We ran r2SCAN on ZrSn2O6 in P4_2/mnm and found that its total magnetic moment per formula unit is 0.00 μB.
We ran r2SCAN on Zr3Mn3GaSn4 in P6_3/mmc (remark: the magnetic order is undecided) and found that its total magnetic moment per formula unit is 10.2 μB.
We ran r2SCAN on Mg5CdO6 in C2/m and found that its total magnetic moment per formula unit is 0.00 μB.
When Mg2GeSeBr2Cl2 in P3m1 is calculated with r2SCAN, the total magnetic moment per formula unit is 0.00 μB.
When RbCuFeF7 in P4mm is calculated with r2SCAN, the total magnetic moment per formula unit is 0.00 μB.
When LaV2Al20 in Fd-3m is calculated with r2SCANh, the total magnetic moment per formula unit is 0.35 μB.
We ran r2SCAN+rVV10 on KRh3Te3 in Immm and found that its total magnetic moment per formula unit is 0.00 μB.
We ran BEEF-vdW on VNi2Te6 in C2/m (remark: another spin order may be lower) and found that its total magnetic moment per formula unit is 1.85 μB.